When tetragonal InSn5Y8 in I-4, No. 82 is calculated with r²SCAN, the Vzz at the In nucleus is 2.75 ×10²¹ V/m², the ηQ(In) is 0.00, the magnitude of the In quadrupole coupling constant is 51.4 MHz and the highest nuclear quadrupole resonance frequency of indium is 8.56 MHz.

When rhombohedral CN3Zr4 in R-3m, No. 166 (pressurized to 3 GPa) is calculated with PBEsol, the density of states within about 0.2 eV of the Fermi energy is 0.296 states/eV per atom.

When trigonal F8HgLi2Rb3 in P-3m1, No. 164 is calculated with r²SCAN, the ρλ along the worst axis is 250 ×10⁻¹⁶ Ω m² and the spin polarisation of the current is -100 %.

We ran r²SCAN on rhombohedral BaInPdSn in R3m, No. 160 (remark: metallic, and in good metals electrons carry most of the heat) and found that its Wiedemann–Franz electronic thermal conductivity at 300 K is 20 W/(m·K), its B/G is 2.35, its longitudinal wave velocity is 3.41 km/s, its speed of sound (transverse waves) is 1.77 km/s, its mean sound speed is 1.99 km/s, its ΘD is 191 K and its amorphous limit of the lattice thermal conductivity is 0.41 W/(m·K).

When rhombohedral BrF6K in R-3m, No. 166 is calculated with PET-MAD-S 1.6 (machine-learned potential), the E_f is -1.6 eV/atom.

We ran HSE06+BSE on MgC2 in P42/mnm (+0.5% biaxial strain in the (001) plane) and found that its binding energy of the lowest zero-momentum exciton is 0.452 eV and its refractive index at λ = 589 nm from the Bethe–Salpeter equation is 2.102.

We ran HISS on Cu2TiN2 in P-3m1 and found that its density of states within about 0.2 eV of the Fermi energy is 0.100 states/eV per atom, its isotropic shear modulus μ (Hill approximation) is 100.4 GPa, its E_Hill is 253.8 GPa, its single-crystal elastic constant C11 is 394.3 GPa, its single-crystal elastic constant C12 is 112.8 GPa and its single-crystal elastic constant C13 is 123.2 GPa.

We ran r2SCAN+rVV10 on monoclinic FNbO4Se in P21/c, No. 14 and found that its density ρ is 4.33 g/cm^3, its energy above the convex hull of competing phases is -8 meV per atom and its E_coh is 5.22 eV/atom.

When a vertical MoSSe/WS2 heterostructure of monolayers is calculated with r2SCAN+rVV10 with HSE06 band edges, the CBO (MoSSe − WS2) is 0.137 eV.

We ran r2SCAN+rVV10 on orthorhombic At3La in Cmcm, No. 63 and found that its electron effective mass m* (in-plane) is 1.2 m₀, its electron effective mass for density of states calculations is 1.6 m₀, its conduction-band effective DOS at 300 K is 5.3e+19 per cm³, its energy distance from the lowest conduction band to the next is 0.10 eV, its hole effective mass is 0.54 m₀ and its hole effective mass parallel to the layers is 0.42 m₀.

We ran r2SCAN+SOC on mobile electrons in tetragonal CaFSbZn in P4/nmm, No. 129 (remark: The undoped crystal's own electrons and holes change the coefficient by 10 μV/K or more up to 10¹⁸ per cm³ at 600 K and up to 10¹⁹ at 900 K, and the second set's often at heavier doping and lower temperature too. Those values hang on the gap, and on giving electrons and holes the same relaxation time. r2SCAN usually makes a gap too narrow. HSE06 gives these bands a gap of 0.76 eV) and found that its peak thermoelectric power factor per relaxation time at 300 K is 5.2 ×10¹⁰ W/(m K² s), its peak thermoelectric power factor per relaxation time at 600 K is 11 ×10¹⁰ W/(m K² s) and its peak thermoelectric power factor per relaxation time at 900 K is 16 ×10¹⁰ W/(m K² s).

When monoclinic ordered Sr0.5Ca0.5O3 in C2, No. 5 is calculated with HSE06, the volume per atom is 13 Å^3/atom.